Calculated properties

| crystal | symmetry | case | functional | remark | result |
|---|---|---|---|---|---|
| orthorhombic LiNb3O8 (lithium triniobate) | Cmcm | C replacing O, 4c site (0, 0.79, 0.25) | HSE06 hybrid DFT | - | (4+/3+) transition level above the valence band 2.71 eV; (4+/3+) transition level below the conduction band 1.43 eV |
| cubic BN (boron nitride) | F-43m | Be replacing B complexed with a B vacancy | r2SCAN meta-GGA | Be_B–v_B can rearrange into a lower defect | (0/-) acceptor level above the valence band 0.54 eV; (-/2-) double acceptor level above the valence band 2.16 eV |